Simulation summary

Ra₃AsI₃ in C2, No. 5 | r2SCAN+rVV10 | unit cell volume 1181 Å³ | number of atoms in the cell 28 | volume per atom 42.19 Å³